## Li4Dy3YS8 [R-3m]
r2SCAN shifted to the HSE06 gap results
n_∞: 2.33
ε_∞: 5.41
refractive index at 589 nm: 2.44
zero-frequency electronic birefringence Δn(0): 0.094
refractive-index anisotropy at 589 nm: 0.115
Abbe no.: 15

## tetragonal Cu2GaAlSe4 [I-42m]
r2SCAN shifted to the HSE06 gap results
n_∞: 2.70
ε_∞: 7.27
refractive index at 589 nm: 2.94
zero-frequency electronic birefringence Δn(0): 0.089
refractive-index anisotropy at 589 nm: 0.232
E_onset (direct absorption, α = 1/μm): 1.41 eV
observed: CuAl0.5Ga0.5Se2 (alloy, I-42d): electronic permittivity 5.44 (single crystal, along c, from reflectivity at 3000-4000 cm-1, infrared reflectivity)

## monoclinic NaMoO3(IO3) [P2_1]
r2SCAN shifted to the HSE06 gap results
n_∞: 2.01
ε_∞: 4.03
refractive index at 589 nm: 2.07
zero-frequency electronic birefringence Δn(0): 0.140
refractive-index anisotropy at 589 nm: 0.157
Abbe no.: 21

## tetragonal MgZrN2 [I4_1/amd]
r2SCAN shifted to the HSE06 gap results
n_∞: 2.71
ε_∞: 7.36
refractive index at 589 nm: 2.93
zero-frequency electronic birefringence Δn(0): 0.045
refractive-index anisotropy at 589 nm: 0.089
E_onset (direct absorption, α = 1/μm): 2.62 eV

## triclinic Cu3TaNbO8 [P1]
r2SCAN shifted to the HSE06 gap results
n_∞: 2.14
ε_∞: 4.58
refractive index at 589 nm: 2.21
zero-frequency electronic birefringence Δn(0): 0.203
refractive-index anisotropy at 589 nm: 0.234
Abbe no.: 21

## orthorhombic Rb2AuSb [Cmcm]
r2SCAN+rVV10 shifted to the HSE06 gap results
n_∞: 2.66
ε_∞: 7.10
refractive index at 589 nm: 3.46
zero-frequency electronic birefringence Δn(0): 0.539
refractive-index anisotropy at 589 nm: 0.940
E_onset (direct absorption, α = 1/μm): 2.08 eV

## orthorhombic Ba2GeS3F2 [Pnma]
r2SCAN shifted to the HSE06 gap results
n_∞: 2.04
ε_∞: 4.15
refractive index at 589 nm: 2.10
zero-frequency electronic birefringence Δn(0): 0.094
refractive-index anisotropy at 589 nm: 0.105
Abbe no.: 22

## triclinic C25H30Cl2FeN6O8 [P1]
r2SCAN+rVV10 shifted to the HSE06 gap results
n_∞: 1.72
ε_∞: 2.96
refractive index at 589 nm: 1.76
zero-frequency electronic birefringence Δn(0): 0.108
refractive-index anisotropy at 589 nm: 0.112
Abbe no.: 22

## NaBa3NbO6 [R-3c]
r2SCAN shifted to the HSE06 gap results
n_∞: 1.98
ε_∞: 3.91
refractive index at 589 nm: 2.02
zero-frequency electronic birefringence Δn(0): 0.011
refractive-index anisotropy at 589 nm: 0.011
Abbe no.: 30

## triclinic C10H13CuN3O6 [P-1]
r2SCAN+rVV10 shifted to the HSE06 gap results
n_∞: 1.73
ε_∞: 3.00
refractive index at 589 nm: 1.77
zero-frequency electronic birefringence Δn(0): 0.407
refractive-index anisotropy at 589 nm: 0.461
Abbe no.: 25

## monoclinic C10H3Cl6NO [P2_1]
r2SCAN+rVV10 shifted to the HSE06 gap results
n_∞: 1.79
ε_∞: 3.21
refractive index at 589 nm: 1.84
zero-frequency electronic birefringence Δn(0): 0.252
refractive-index anisotropy at 589 nm: 0.281
Abbe no.: 24

## orthorhombic Y3CmV4O16 [C222]
r2SCAN shifted to the HSE06 gap results
n_∞: 2.01
ε_∞: 4.05
refractive index at 589 nm: 2.06
zero-frequency electronic birefringence Δn(0): 0.154
refractive-index anisotropy at 589 nm: 0.166
Abbe no.: 31

## Cs6CaCl8 [R-3]
r2SCAN+rVV10 shifted to the HSE06 gap results
n_∞: 1.62
ε_∞: 2.62
refractive index at 589 nm: 1.64
zero-frequency electronic birefringence Δn(0): 0.003
refractive-index anisotropy at 589 nm: 0.003
Abbe no.: 48

## cubic Mn3B7O13I (Mn-I boracite) [F-43c]
r2SCAN+U shifted to the HSE06 gap results
n_∞: 1.82
ε_∞: 3.31
refractive index at 589 nm: 1.84
Abbe no.: 49
E_onset (direct absorption, α = 1/μm): 5.52 eV
calculated absorption onset relative to the band gap: 0.06 eV

## trigonal NaMn(SCN)3·3H2O [P-3]
r2SCAN+rVV10 shifted to the HSE06 gap results
n_∞: 1.81
ε_∞: 3.28
refractive index at 589 nm: 1.86
zero-frequency electronic birefringence Δn(0): 0.187
refractive-index anisotropy at 589 nm: 0.212
Abbe no.: 23

## monoclinic Sr2Ag(AsO4)2 [C2/m]
r2SCAN shifted to the HSE06 gap results
n_∞: 1.85
ε_∞: 3.43
refractive index at 589 nm: 2.14
zero-frequency electronic birefringence Δn(0): 0.296
refractive-index anisotropy at 589 nm: 0.908
E_onset (direct absorption, α = 1/μm): 2.36 eV

## monoclinic Cs2RbFe(CN)6 [P2_1/c]
r2SCAN shifted to the HSE06 gap results
n_∞: 1.57
ε_∞: 2.46
refractive index at 589 nm: 1.59
zero-frequency electronic birefringence Δn(0): 0.015
refractive-index anisotropy at 589 nm: 0.015
Abbe no.: 41

## trigonal CsK3Na2Sb2 [P3m1]
r2SCAN+rVV10 shifted to the HSE06 gap results
n_∞: 2.56
ε_∞: 6.53
refractive index at 589 nm: 3.50
zero-frequency electronic birefringence Δn(0): 0.055
refractive-index anisotropy at 589 nm: 0.335
E_onset (direct absorption, α = 1/μm): 1.17 eV

## SrCaSn2Te4 [P2/m]
r2SCAN+rVV10 shifted to the HSE06 gap results
n_∞: 3.28
ε_∞: 10.8
refractive index at 589 nm: 4.21
zero-frequency electronic birefringence Δn(0): 0.117
refractive-index anisotropy at 589 nm: 0.505
E_onset (direct absorption, α = 1/μm): 1.85 eV

## KPdPaTe3 [Cmcm]
r2SCAN+rVV10 shifted to the HSE06 gap results
n_∞: 3.15
ε_∞: 9.90
refractive index at 589 nm: 3.53
zero-frequency electronic birefringence Δn(0): 0.678
refractive-index anisotropy at 589 nm: 0.672
E_onset (direct absorption, α = 1/μm): 1.44 eV

## cubic Rb2ZnSnF6 [Fm-3m]
r2SCAN shifted to the HSE06 gap results
n_∞: 1.65
ε_∞: 2.73
refractive index at 589 nm: 1.69
Abbe no.: 26
E_onset (direct absorption, α = 1/μm): 5.11 eV
calculated absorption onset relative to the band gap: 0.64 eV

## triclinic C24H24MnN6O10 [P-1]
r2SCAN+rVV10 shifted to the HSE06 gap results
n_∞: 1.74
ε_∞: 3.04
refractive index at 589 nm: 1.78
zero-frequency electronic birefringence Δn(0): 0.318
refractive-index anisotropy at 589 nm: 0.357
Abbe no.: 28

## monoclinic Sr3Co2O6 [C2/m]
r2SCAN+U shifted to the HSE06 gap results
n_∞: 2.17
ε_∞: 4.72
refractive index at 589 nm: 2.36
zero-frequency electronic birefringence Δn(0): 0.319
refractive-index anisotropy at 589 nm: 0.507
E_onset (direct absorption, α = 1/μm): 2.79 eV

## cubic LiNpF6 [Fm-3m]
r2SCAN shifted to the HSE06 gap results
n_∞: 1.48
ε_∞: 2.19
refractive index at 589 nm: 1.49
Abbe no.: 47
E_onset (direct absorption, α = 1/μm): 3.92 eV
calculated absorption onset relative to the band gap: 0.48 eV

## orthorhombic CaAgF3 [Pnma]
r2SCAN shifted to the HSE06 gap results
n_∞: 1.56
ε_∞: 2.43
refractive index at 589 nm: 1.57
zero-frequency electronic birefringence Δn(0): 0.007
refractive-index anisotropy at 589 nm: 0.008
Abbe no.: 61

## orthorhombic Li2NdReN4 [Pmn2_1]
r2SCAN shifted to the HSE06 gap results
n_∞: 2.54
ε_∞: 6.44
refractive index at 589 nm: 2.70
zero-frequency electronic birefringence Δn(0): 0.115
refractive-index anisotropy at 589 nm: 0.149
Abbe no.: 12

## PuZnPO [R-3m]
r2SCAN shifted to the HSE06 gap results
n_∞: 3.08
ε_∞: 9.50
refractive index at 589 nm: 3.16
zero-frequency electronic birefringence Δn(0): 0.355
refractive-index anisotropy at 589 nm: 0.464
E_onset (direct absorption, α = 1/μm): 1.58 eV

## monoclinic C10H10O12Zn2 [P2_1/c]
r2SCAN+rVV10 shifted to the HSE06 gap results
n_∞: 1.70
ε_∞: 2.87
refractive index at 589 nm: 1.73
zero-frequency electronic birefringence Δn(0): 0.220
refractive-index anisotropy at 589 nm: 0.248
Abbe no.: 26

## trigonal TlMgMnCl6 [P-3]
r2SCAN+U+rVV10 shifted to the HSE06 gap results
n_∞: 2.03
ε_∞: 4.12
refractive index at 589 nm: 2.00
zero-frequency electronic birefringence Δn(0): 0.069
refractive-index anisotropy at 589 nm: 0.832
E_onset (direct absorption, α = 1/μm): 1.77 eV

## cubic Fr2NaBiBr6 [Fm-3m]
r2SCAN+rVV10 shifted to the HSE06 gap results
n_∞: 1.94
ε_∞: 3.76
refractive index at 589 nm: 2.01
Abbe no.: 17
E_onset (direct absorption, α = 1/μm): 4.09 eV
calculated absorption onset relative to the band gap: 0.23 eV

## monoclinic BiCuO3 [P2_1/c]
r2SCAN shifted to the HSE06 gap results
n_∞: 2.59
ε_∞: 6.72
refractive index at 589 nm: 3.06
zero-frequency electronic birefringence Δn(0): 0.231
refractive-index anisotropy at 589 nm: 0.181
E_onset (direct absorption, α = 1/μm): 2.16 eV

## triclinic KY2CuBr8 [P-1]
r2SCAN+rVV10 shifted to the HSE06 gap results
n_∞: 1.81
ε_∞: 3.29
refractive index at 589 nm: 1.85
zero-frequency electronic birefringence Δn(0): 0.066
refractive-index anisotropy at 589 nm: 0.079
Abbe no.: 29